First-principles data

Compound & Symmetry & Case & Functional & Remark & Result & experiment \\
\hline
triclinic PdAuF6 & P-1 & - & r2SCAN meta-GGA & - & C11 39.7 GPa; C12 23.3 GPa; C13 32.0 GPa; C22 57.7 GPa; C23 33.6 GPa; C33 71.9 GPa & - \\
La0.5Bi0.5InO3/SrZrO3, pseudomorphic on SrZrO3(001) & - & - & a dielectric-dependent hybrid+SOC & - & valence band step from SrZrO3 to La0.5Bi0.5InO3 0.994 eV; theoretical band gap E_g of La0.5Bi0.5InO3 3.989 eV; theoretical band gap E_g of SrZrO3 5.925 eV & - \\
orthorhombic YAlSe3 & Cmc21 & - & r2SCAN+rVV10 & - & electron effective mass 0.65 m₀ & - \\
tetragonal AgIn4F12 & I4/mmm & - & r2SCAN meta-GGA & - & color coordinate L* 14; a* coordinate in CIELAB color space 32; b* value 17; CIE 1976 a,b chroma 36 & - \\
monoclinic Ga7Sn3 & C2/m & - & GGA-PBEsol & - & volume per atom 20.7 A^3/atom & - \\
orthorhombic GaVO4 & Cmcm & - & HSE06+BSE & - & binding energy E_bind of the lowest momentum-direct exciton 1.077 eV; first bright exciton energy E_X 3.848 eV; index of refraction at 589 nm (excitons included) 2.161 & - \\
wurtz-stannite Cu2CdSiSe4 & - & v_Se, Wyckoff position 4b at (0.23, 0.16, 0.64) & r2SCAN with HSE06 band edges & - & luminescence band width at 300 K for capture of an electron by the defect with charge +2 0.31 eV & - \\
hexagonal Y6WTe2 & P-62m & - & r2SCAN+rVV10 & - & compression modulus 60 GPa & - \\
ZnVPO6 & Cm & - & HSE06 hybrid DFT & - & volume per atom 12.0 A^3/atom & - \\
Ti2Mn3Si & P63/mmc & double counting: fixed, bands: r2scan, kelvin: 600 & r2SCAN+DMFT at 600 K with a fixed double counting & - & proportion of states on the magnetic ions at the poorer edge of the DMFT band gap, defined as 0 if the gap is absent or set by a broad band 0.00 % & - \\
tetragonal BaS3 & P-421m & F_S, atomic position 4e: 0.18, 0.68, 0.48 & r2SCAN+rVV10 with HSE06 band edges & - & luminescence band width at 300 K for capture of an electron by the defect with charge 0 0.39 eV & - \\
monoclinic SrAu2Sn2 & P21/m & - & HSE06 hybrid DFT & doubtful & average DOS within approximately ±0.2 eV of the Fermi level 0.387 states/eV per atom & - \\
orthorhombic Ag3SnTe4 & Pmn21 & - & r2SCAN+rVV10 & - & total DOS at the Fermi energy calculated with SOC 0.44 per eV per atom & - \\
rock-salt CsCl & Fm-3m & - & r2SCAN+rVV10 & - & ratio of bulk to shear moduli (K/G) 2.58; speed of longitudinal sound waves 2.70 km s⁻¹; shear sound velocity 1.37 km s⁻¹; average sound speed v_avg 1.53 km s⁻¹; T_Debye 132 K; κ_ph,min 0.25 W/mK & CsCl (CsCl structure, Pm-3m): longitudinal speed of sound = 2.839 km/s (polycrystal, derived from elastic constants and density, VRH average); CsCl (CsCl type, Pm-3m): transverse speed of sound = 1.576 km/s (293 K, Hill average from single-crystal constants, ultrasonic pulse), Debye temperature = 174 K (calorimetric) \\
spinel ZnIn2O4 & Fd-3m & T/K = 600 & r2SCAN meta-GGA & - & Λ_median of heat-carrying phonons 55 nm; κ-weighted median phonon speed 2.9 km s⁻¹; median phonon lifetime (heat-carrying modes) 17 ps & - \\
rutile SnO2 & - & (Zn_Sn + Zn_Sn) complex & PBE0 & Zn_Sn–Zn_Sn(-4) may not be converged & (3−/4−) level relative to the valence band maximum 3.13 eV & - \\
Ni3As2 & Ibam & - & r2SCAN meta-GGA & - & C11 242 GPa; C12 104 GPa; C13 85.0 GPa; C22 233 GPa; C23 96.8 GPa; C33 268 GPa & - \\
tetragonal ZnAl2GeN4 & I-42m & Li_Zn & r2SCAN with HSE06 band edges & further charges may be stable & (0/−) level relative to the valence band maximum 0.95 eV; (0/−) level's depth below the conduction band minimum 3.28 eV & - \\
tetragonal Sc4OsCd3 & P4/mmm & recoil-free γ-ray resonance absorption by osmium-189 & r2SCAN meta-GGA & - & isomer shift δ at the Os site referred to the iridium-189 source -1.07 mm/s & - \\
clinopyroxene CaFeGe2O6 & - & - & r2SCAN+U & - & C44 51.5 GPa; C55 36.8 GPa; C66 24.2 GPa; C15 12.1 GPa; C25 2.4 GPa; C35 12.4 GPa & - \\
monoclinic Sr3Ca2Ge2N6 & C2/m & - & r2SCAN meta-GGA & - & mass density 4.46 g cm⁻³; E_compound − E_competing phases -17 meV atom⁻¹; cohesive energy E_c 4.42 eV/atom & - \\
rhombohedral Zn2SnSiO6 & R3 & biaxially strained by +2.4% in the (11-20) plane & r2SCAN meta-GGA & - & strain energy 12.82 meV atom⁻¹; average in-plane normal stress (+ tensile, − compressive) 8.440 GPa & - \\
orthorhombic Hf3TiCr2Si4 & Amm2 & - & HSE06 hybrid DFT & - & theoretical E_gap 0.00 eV & - \\
Ca5Ga2Al & Fmmm & neutral He interstitial, 32-atom cell, from the pure elements & SevenNet-l3i5 (machine-learned potential) & - & E_f -0.68 eV & - \\